[HSE06 + SOC] BaTi₂O₅ (C2, no. 5), holes: Seebeck coefficient at 900 K and a carrier concentration of 1e+18 cm⁻³ = 745 uV/K, Seebeck coefficient at 900 K and a carrier concentration of 1e+19 cm⁻³ = 547 uV/K, Seebeck coefficient at 900 K and a carrier concentration of 1e+20 cm⁻³ = 348 uV/K, Seebeck coefficient at 900 K and a carrier concentration of 1e+21 cm⁻³ = 153 uV/K
[HSE06 + SOC] rock-salt ScBi (Fm-3m), electrons: Seebeck coefficient at 900 K and a carrier concentration of 1e+18 cm⁻³ = -14 uV/K, Seebeck coefficient at 900 K and a carrier concentration of 1e+19 cm⁻³ = -14 uV/K, Seebeck coefficient at 900 K and a carrier concentration of 1e+20 cm⁻³ = -15 uV/K, Seebeck coefficient at 900 K and a carrier concentration of 1e+21 cm⁻³ = -17 uV/K
[HSE06 + SOC] Li₂Sb (P-62c, no. 190), conduction electrons: Seebeck coefficient at 900 K and a carrier concentration of 1e+18 cm⁻³ = 10 uV/K, Seebeck coefficient at 900 K and a carrier concentration of 1e+19 cm⁻³ = 10 uV/K, Seebeck coefficient at 900 K and a carrier concentration of 1e+20 cm⁻³ = 11 uV/K, Seebeck coefficient at 900 K and a carrier concentration of 1e+21 cm⁻³ = 4 uV/K
[HSE06 + SOC] ScRh₃C (Pm-3m, no. 221), conduction electrons: Seebeck coefficient at 900 K and a carrier concentration of 1e+18 cm⁻³ = 61 uV/K, Seebeck coefficient at 900 K and a carrier concentration of 1e+19 cm⁻³ = 57 uV/K, Seebeck coefficient at 900 K and a carrier concentration of 1e+20 cm⁻³ = 20 uV/K, Seebeck coefficient at 900 K and a carrier concentration of 1e+21 cm⁻³ = -99 uV/K
[HSE06 + SOC] SrNbVO6 (P3), electrons (remark: The electrons are so heavy that they may hop rather than move in bands, which the calculation assumes): Seebeck coefficient at 900 K and a carrier concentration of 1e+18 cm⁻³ = -884 uV/K, Seebeck coefficient at 900 K and a carrier concentration of 1e+19 cm⁻³ = -686 uV/K, Seebeck coefficient at 900 K and a carrier concentration of 1e+20 cm⁻³ = -487 uV/K, Seebeck coefficient at 900 K and a carrier concentration of 1e+21 cm⁻³ = -288 uV/K
[r2SCAN + SOC] Cd₃BeS₄ (I-42m, no. 121), conduction electrons: Seebeck coefficient at 900 K and a carrier concentration of 1e+18 cm⁻³ = -440 uV/K, Seebeck coefficient at 900 K and a carrier concentration of 1e+19 cm⁻³ = -248 uV/K, Seebeck coefficient at 900 K and a carrier concentration of 1e+20 cm⁻³ = -94 uV/K
[HSE06 + SOC] BaCu₂GeS₄ (P3₁21, no. 152), conduction electrons: Seebeck coefficient at 900 K and a carrier concentration of 1e+18 cm⁻³ = -648 uV/K, Seebeck coefficient at 900 K and a carrier concentration of 1e+19 cm⁻³ = -450 uV/K, Seebeck coefficient at 900 K and a carrier concentration of 1e+20 cm⁻³ = -257 uV/K, Seebeck coefficient at 900 K and a carrier concentration of 1e+21 cm⁻³ = -89 uV/K
[r2SCAN + SOC] scheelite-type HfSiO₄, conduction electrons (remark: The electrons are so heavy that they may hop rather than move in bands, which the calculation assumes): Seebeck coefficient at 900 K and a carrier concentration of 1e+18 cm⁻³ = -875 uV/K, Seebeck coefficient at 900 K and a carrier concentration of 1e+19 cm⁻³ = -676 uV/K, Seebeck coefficient at 900 K and a carrier concentration of 1e+20 cm⁻³ = -478 uV/K, Seebeck coefficient at 900 K and a carrier concentration of 1e+21 cm⁻³ = -280 uV/K
[r2SCAN + SOC] Ba3W2O9 (R-3m), electrons: Seebeck coefficient at 900 K and a carrier concentration of 1e+18 cm⁻³ = -700 uV/K, Seebeck coefficient at 900 K and a carrier concentration of 1e+19 cm⁻³ = -502 uV/K, Seebeck coefficient at 900 K and a carrier concentration of 1e+20 cm⁻³ = -309 uV/K, Seebeck coefficient at 900 K and a carrier concentration of 1e+21 cm⁻³ = -148 uV/K
[r2SCAN + SOC] TlAsF6 (R-3), holes: Seebeck coefficient at 900 K and a carrier concentration of 1e+18 cm⁻³ = 845 uV/K, Seebeck coefficient at 900 K and a carrier concentration of 1e+19 cm⁻³ = 647 uV/K, Seebeck coefficient at 900 K and a carrier concentration of 1e+20 cm⁻³ = 448 uV/K, Seebeck coefficient at 900 K and a carrier concentration of 1e+21 cm⁻³ = 248 uV/K